Simulation summary

Compound  System  Theory  Theoretical smallest direct gap [eV]
ZrSeTe  2D slab, two monolayers stacked with a 180° twist, tellurium over hollow sites  HSEsol  0.976